We ran r²SCAN on Rh5SnSi (P4/mmm, tetragonal) and found that its B0 is 222 GPa.

We ran r²SCAN+rVV10 on Tl2TeI6 (P21/c, monoclinic) and found that its B0 is 16 GPa.

We ran r²SCAN on Sc11Ge10 (I4/mmm, tetragonal) and found that its B0 is 92 GPa.

When Sn3Se4 (C2/m) is calculated with MACE-MPA-0 (machine-learned potential), the B0 is 31 GPa.

When Mg2Cd6TeSSe6 (P1, triclinic) is calculated with MACE-MPA-0 (machine-learned potential), the B0 is 40 GPa.

When Nb2VMo3 (P4/mmm) is calculated with r²SCAN, the B0 is 228 GPa.

We ran r²SCAN+D4 on GaIrTe4 (P2/m, monoclinic) and found that its B0 is 60 GPa.

When AgRh2F11 (I4/mcm, tetragonal) is calculated with r²SCAN, the B0 is 38 GPa.

We ran r²SCAN on LiCa2CuN2 (P42/mnm, tetragonal) and found that its B0 is 82 GPa.

We ran PET-MAD-S 1.6 (machine-learned potential) on YZrCu2Ga2 (P-6m2, hexagonal) and found that its B0 is 94 GPa.

When chalcopyrite MgSiAs2 (I-42d) is calculated with PET-OMAD-S (machine-learned potential), the B0 is 60 GPa.

We ran r²SCAN on Fe2RhPd (P4/mmm, tetragonal) and found that its B0 is 189 GPa.

When Ni2IrZn3 (P-3m1, trigonal) is calculated with r²SCAN, the B0 is 189 GPa.

We ran r²SCAN on BeAlF5 (C2/c, monoclinic) and found that its B0 is 52 GPa.

Experiment gives EuS (Fm-3m) a bulk modulus of 60 GPa. We ran GGA-PBE on rock-salt EuS (Fm-3m) and found that its B0 is 52 GPa.

We ran r²SCAN on Hf2Se3 (P21/m, monoclinic) and found that its B0 is 61 GPa.

We ran r²SCAN on BaAg2Zn3 (P6/mmm, hexagonal) and found that its B0 is 59 GPa.

When GdAuIn (P-62m, hexagonal) is calculated with r²SCAN, the B0 is 91 GPa.

We ran r²SCAN on Ag3Ta4O12 (Im-3, cubic) and found that its B0 is 202 GPa.

We ran PET-OMAD-S (machine-learned potential) on Ca3ZnO4 (Pm-3m) and found that its B0 is 120 GPa.

When ZrMnPt2 (I-4m2, tetragonal) is calculated with r²SCAN, the B0 is 184 GPa.

When CaCdYZn (P4mm, tetragonal) is calculated with GGA-PBEsol, the B0 is 48 GPa.

When BiPtSe (P213, cubic) is calculated with r²SCAN, the B0 is 101 GPa.

We ran PET-OMat-S (machine-learned potential) on MgZrPdAg (F-43m, cubic) (constrained to the MgZrPdZn lattice) and found that its B0 is 126 GPa.